DFT results

tetragonal Ba3Sc2F12 in P4/mbm was studied in r2SCAN, where its shear modulus equals 30 GPa and its Young's modulus equals 77 GPa.
hexagonal YMgAl in P-62m was studied in r2SCAN, where its shear modulus equals 48 GPa and its Young's modulus equals 114 GPa.
Within r2SCAN, tetragonal Mn2Rh5ZnB2 in P4/mbm is found to have a shear modulus of 99.5 GPa, a Young's modulus of 257 GPa, a Poisson ratio of 0.29, a density of 9.50 g/cm³, a hydrostatic bulk modulus of 206 GPa and a universal anisotropy index of 0.07.
cubic ordered Hf0.25Ti0.75N in Pm-3m was studied in r2SCAN, where its shear modulus equals 190 GPa, its Young's modulus equals 467 GPa, its Poisson ratio equals 0.23, its density equals 7.76 g/cm³, its hydrostatic bulk modulus equals 288 GPa and its universal anisotropy index equals 0.18.
Within r²SCAN+rVV10, C10H6Cl4O2P2 in P21 is found to have a shear modulus of 5.5 GPa, a Young's modulus of 14.2 GPa, a Poisson ratio of 0.29, a density of 1.83 g/cm³, a hydrostatic bulk modulus of 11.3 GPa and a universal anisotropy index of 0.80.
orthorhombic Mg5Al2 in Ibam was studied in r2SCAN, where its shear modulus equals 25.1 GPa, its Young's modulus equals 64.2 GPa, its Poisson ratio equals 0.28, its density equals 1.96 g/cm³, its hydrostatic bulk modulus equals 48.0 GPa and its universal anisotropy index equals 0.07.
tetragonal Pd2Pt5Cu in I4/mmm was studied in r2SCAN, where its shear modulus equals 71.8 GPa, its Young's modulus equals 196 GPa, its Poisson ratio equals 0.36, its density equals 17.6 g/cm³, its hydrostatic bulk modulus equals 236 GPa and its universal anisotropy index equals 0.58.
Within r2SCAN, CaB2C2 in I4/mcm is found to have a shear modulus of 103 GPa and a Young's modulus of 249 GPa.
Within PBEsol, monoclinic TiV11Ga3Si in Cm is found to have a shear modulus of 48 GPa and a Young's modulus of 133 GPa.
Within r2SCAN, ZrPd in Cmcm is found to have a shear modulus of 36.6 GPa, a Young's modulus of 101 GPa, a Poisson ratio of 0.39, a density of 8.63 g/cm³, a hydrostatic bulk modulus of 144 GPa and a universal anisotropy index of 4.2.
tetragonal La2ScSnC in P4/mmm was studied in r2SCAN, where its shear modulus equals 47.5 GPa, its Young's modulus equals 118 GPa, its Poisson ratio equals 0.24, its density equals 5.92 g/cm³, its hydrostatic bulk modulus equals 74.2 GPa and its universal anisotropy index equals 0.52.
orthorhombic GdGaO3 in Pnma was studied in r2SCAN, where its shear modulus equals 90.5 GPa, its Young's modulus equals 235 GPa, its Poisson ratio equals 0.30, its density equals 8.14 g/cm³, its hydrostatic bulk modulus equals 196 GPa and its universal anisotropy index equals 0.21.
monoclinic Ni5O6 in C2/m was studied in r2SCAN, where its shear modulus equals 86 GPa and its Young's modulus equals 220 GPa.
Within r2SCAN, cubic Na6Mg7Pt16 in Fm-3m is found to have a shear modulus of 38 GPa and a Young's modulus of 100 GPa.
Within r2SCAN, orthorhombic Na5GaF8 in Cmmm is found to have a shear modulus of 22 GPa and a Young's modulus of 56 GPa.
Within r2SCAN, monoclinic Sc5HfN5 in C2/m is found to have a shear modulus of 146 GPa and a Young's modulus of 350 GPa.